First-principles data

MgNi15Ge4 (space group P4/mmm) by r²SCAN → cell volume per atom 11.2 A^3/atom
ordered GeSe$_{0.75}$S$_{0.25}$ (001) (space group P$\bar{1}$) by r2SCAN+rVV10 → VBM depth below vacuum 5.03 eV
wurtzite cobalt monoxide by r2SCAN+U → root-mean-square displacement of cobalt along the c axis at 298 K 0.092 Å, rms displacement of Co perpendicular to c at 298 K 0.090 Å, root-mean-square displacement of oxygen along the c axis at 298 K 0.093 Å, rms displacement of O perpendicular to c at 298 K 0.090 Å
Ba$_{2}$InGe$_{2}$ (space group P4/mbm) by r²SCAN → reflectance at 450 nm 46 %, reflectance at 550 nm 49 %, reflectance at 633 nm 53 %, reflectance at 650 nm 53 %
PbSc$_{2}$Se$_{4}$ (space group Pnma) by r2SCAN+rVV10 → shear elastic modulus 32 GPa, Young's modulus 83 GPa
TaVO$_{4}$ (space group Cmmm) by r2SCAN+U → Néel temperature 50 K, mean-field estimate of the ordering temperature 76 K, Weiss temperature 30 K, bandwidth of the spin-wave dispersion 32 meV, largest spin-wave velocity 5.9 km/s, lowest magnon velocity 2.0 km/s
Y$_{6}$InP$_{2}$Se$_{3}$ (space group C2/m) by r²SCAN → formation energy from the elements -1.75 eV per atom
C$_{5}$H$_{4}$N$_{2}$Se$_{2}$ (space group P2$_{1}$/m), at a pressure of 0.5 GPa by HSE06+D3(BJ) → cell volume per atom 11.3 A^3/atom
AgCuZnSiTe$_{4}$ (space group I$\bar{4}$), F-on-Te substitution (F$_{\mathrm{Te}}$) by r2SCAN+rVV10 with HSE06 band edges → E(+1/-1) - E$_{VBM}$ 0.73 eV, E$_{CBM}$ - E(+1/-1) 0.25 eV
Ca$_{3}$Ga$_{2}$Ge$_{4}$ (space group C2/m) by r²SCAN → formation energy from the elements -0.55 eV per atom
SrCa2Cu9 (space group R-3m), -2% biaxial strain in the (0001) plane by GGA-PBEsol → computed electronic band gap 0.00 eV
C$_{13}$SbN$_{2}$H$_{11}$Br$_{2}$ (space group Cm) by r2SCAN+rVV10 → formation energy relative to the convex hull 202 meV atom⁻¹, cohesive energy per atom 4.95 eV per atom, ρ$_{calc}$ 2.28 g/cm^3, formation energy per atom including spin-orbit coupling -0.078 eV per atom
Pd$_{3}$Ge (space group Pm$\bar{3}$m) by r²SCAN → cell volume per atom 14.8 A^3/atom
SrCaMg$_{2}$Sn$_{2}$ (space group P3m1) by HSE06 with spin–orbit coupling → intrinsic Seebeck coefficient at 300 K with DOS scattering -15 μV/K, intrinsic Seebeck coefficient at 600 K with DOS scattering -20 μV/K, intrinsic Seebeck coefficient at 900 K with DOS scattering -23 μV/K
Sc$_{2}$NiPt$_{3}$ (space group Cmmm) by r²SCAN → CIELAB lightness L* 79, CIELAB a* -2, b* 1, colour coordinate C* (CIELAB) 2
SrTeSe$_{2}$ (space group Pm), Sb-on-Se substitution (Sb$_{\mathrm{Se}}$), Wyckoff position 2c at (-0.01, 0.25, 0.65), growth conditions giving the defect its lowest formation energy by r2SCAN+rVV10 with HSE06 band edges (remark: further charges may be stable) → formation energy (E$_{F}$ = E$_{g}$/2) 1.71 eV